At the SevenNet-0 (machine-learned potential) level, V3B2 (space group P4/mbm) shows a unit-cell volume of 99.40 Å³ and a number of atoms in the cell of 10.